{"compound": "TiPt4", "space_group": "Imma", "method": "HISS", "density of states within about 0.2 eV of the Fermi level [states/eV per atom]": 0.497}
{"compound": "Br1 Mg1 Sb1 Sr1", "space_group": "R-3m, No. 166", "method": "r²SCAN+rVV10", "electron density of states mass [m_e]": 1.0, "effective density of conduction states at 300 K [per cm³]": 2.7e+19, "distance to the next conduction band [eV]": 0.59, "hole mass [m_e]": 1.0, "hole density of states mass [m_e]": 2.3, "effective density of valence states at 300 K [per cm³]": 8.8e+19}
{"compound": "Ga1 K1 S3 Se1 Sn1", "space_group": "P1, No. 1", "method": "HLE17", "calculated smallest direct gap [eV]": 2.475}
{"compound": "Al3 Au1 La4", "space_group": "P4/mmm, No. 123", "method": "r2SCAN", "states at Fermi level with spin-orbit coupling [per eV per atom]": 0.74}
{"compound": "RbNaCdCl4", "space_group": "P21/m", "method": "HSE06", "calculated least direct gap [eV]": 5.19, "calculated band gap with spin-orbit coupling [eV]": 5.18}
{"compound": "NiAs-type TiSe", "space_group": "P63/mmc", "system": "(11-20) surface, 10.1 Å film", "method": "r2SCAN", "density of states within about 0.2 eV of the Fermi level [states/eV per atom]": 0.692}
{"compound": "Ag1 Cl6 Cu1 K2", "space_group": "C2/m, No. 12", "method": "r²SCAN+U+rVV10", "states at the Fermi level [per eV per atom]": 0.13}
{"compound": "4H-aluminium nitride", "space_group": "P63mc, No. 186", "system": "phosphorus substituting for nitrogen (P_N), Wyckoff site 2a, (x, y, z) = (0, 0, 0.31), atomic chemical potentials minimizing the defect formation energy", "method": "r²SCAN with HSE06 band edges", "formation energy with Fermi level in mid gap [eV]": 2.71}